W3TeO12 in P1, triclinic was studied in r2SCAN+U, of the electrons alone, at long wavelengths, where its double refraction equals 0.083 and its refractive index n equals 2.380.